Calculated properties

Formula  Symmetry  Method  Remark  Result
cubic GeI<sub>2</sub>Br<sub>2</sub>  F-43m, cubic  r2SCAN+rVV10  -  magnetic moment per formula unit 0.00 μB
tetragonal Be<sub>2</sub>BaN<sub>2</sub>  I4/mcm, tetragonal  DFT-r2SCAN  -  total spin moment 0.00 μB/formula unit
Ir3Ge7-type molybdenum antimonide  -  HSE06+D3  -  net magnetic moment 0.00 μB/formula unit
orthorhombic CoFeHo  Imma, orthorhombic  DFT-r2SCAN  4f moments left out  magnetic moment 3.14 μB/formula unit
dwornikite (NiSO<sub>4</sub>·H<sub>2</sub>O)  -  DFT-HSE06  in its own antiferromagnetic order  magnetic moment per formula unit 0.00 μB
ilmenite silver antimonate  -  r2SCAN+rVV10  -  net magnetic moment 0.00 μB per formula unit
tetragonal BeCu<sub>2</sub>GeTe<sub>4</sub>  I-4, tetragonal  r2SCAN+rVV10  -  total magnetic moment 0.00 μB per formula unit
HFeO2  Pmn21  DFT-PBE  other calculations of this phase find no net moment  net moment per formula unit 1.0 μB
orthorhombic Sn<sub>3</sub>MnO<sub>8</sub>  Pmmm, orthorhombic  r2SCAN+rVV10  the magnetic order is undecided  total magnetic moment per formula unit 3.0 μB
hexagonal NiPa<sub>2</sub>P<sub>2</sub>  P6<sub>3</sub>/mmc, hexagonal  DFT-r2SCAN  -  total magnetic moment 0.00 μB per formula unit
rhombohedral Sn<sub>2</sub>ZnSb<sub>2</sub>  R-3m, rhombohedral  r2SCAN+rVV10  -  magnetic moment 0.00 μB/formula unit
hexagonal Fe<sub>3</sub>Mn<sub>3</sub>Ge<sub>2</sub>P  P-62m, hexagonal  DFT-r2SCAN  -  net moment per formula unit 14.44 μB
orthorhombic CuGd<sub>2</sub>KS<sub>4</sub>  Cmcm, orthorhombic  r2SCAN+rVV10  -  total spin moment 0.00 μB per formula unit
rhombohedral TiIn<sub>2</sub>KCl<sub>6</sub>  R3, rhombohedral  PBEsol+SOC  another spin order may be lower  net moment 1.0 μB/formula unit
orthorhombic NH<sub>4</sub>H<sub>2</sub>PO<sub>2</sub>  Cmme, orthorhombic  DFT-PBE  -  total spin moment per formula unit 0.00 μB
triclinic Fe<sub>2</sub>LaCaGe<sub>4</sub>  P1, triclinic  DFT-r2SCAN  -  total spin moment 0.00 μB/formula unit
orthorhombic VCs<sub>2</sub>Cl<sub>3</sub>F  Immm, orthorhombic  r2SCAN+U+rVV10  -  magnetic moment 0.00 μB per formula unit
orthorhombic Co<sub>6</sub>ZrYB<sub>4</sub>  Pmmm, orthorhombic  DFT-r2SCAN  the magnetic order is undecided  net magnetic moment 0.27 μB/formula unit
cubic Np<sub>3</sub>SrK<sub>4</sub>O<sub>12</sub>  Im-3m, cubic  r2SCAN+U  -  magnetic moment 0.00 μB/formula unit
orthorhombic VUN<sub>2</sub>  Pnma, orthorhombic  DFT-PBE  -  total spin moment 0.94 μB per formula unit
tetragonal TiNaK<sub>2</sub>OF<sub>5</sub>  I4, tetragonal  DFT-r2SCAN  -  net moment 0.00 μB per formula unit
cubic Co<sub>4</sub>MoHf  F-43m, cubic  DFT-r2SCAN  -  total magnetic moment 7.48 μB per formula unit
Ni3Pd2Ag3  C2  TASK  another spin order may be lower  net magnetic moment 2.21 μB per formula unit
orthorhombic Rh<sub>5</sub>Ni  Pmmm, orthorhombic  DFT-r2SCAN  -  magnetic moment 0.00 μB per formula unit